Simulation summary

Ba2CaSnSe2S2 (P2/m) was studied in GGA-PBEsol (remark: doubtful: the cell and its end members may not have kept one structure), where its E_mix (ref. Ba2CaSnSe4 and Ba2CaSnS4, both P2/m) equals 15.80 meV/atom.